Computed values

formula	symmetry	method	remark	result
Cr5Fe3	Cmmm	DFT (PBEsol)	other calculations of this phase find no net moment	magnetic moment 5.37 μB/formula unit
Ag3PdNi	P2/m, no. 10	r2SCAN meta-GGA	another spin order may be lower	magnetic moment per formula unit 0.72 μB
Li4UO5	I4/m	r2SCAN meta-GGA	-	total spin moment 0.00 μB per formula unit
hexagonal La2O2S	-	r2SCAN meta-GGA	-	magnetic moment 0.00 μB per formula unit
PdPb2Se	R-3m	r²SCAN+rVV10	-	net moment m per formula unit 0.00 μ_B
PtSb2S4	I4cm	r²SCAN+rVV10	-	magnetic moment 0.00 μB/formula unit
Ti8ON7	Fm-3m, no. 225	r2SCAN meta-GGA	-	total spin moment 0.00 μB/formula unit
Sm2ZnAl	Cmmm	DFT (PBEsol)	another spin order may be lower	net moment 11.93 μB/formula unit
Zr6Co6Ni17	Fm-3m, no. 225	DFT (PBE)	another spin order may be lower	magnetic moment per formula unit 9.08 μB
Cu3NbSe3S	R3m, no. 160	r²SCAN+rVV10	-	magnetic moment 0.00 μB/formula unit
LaSeS	P21/c, no. 14	r2SCAN meta-GGA	-	magnetic moment 0.00 μB/formula unit
Pb2ZrO4	Ccce, no. 68	HSE06 hybrid DFT	-	total magnetic moment 0.00 μB/formula unit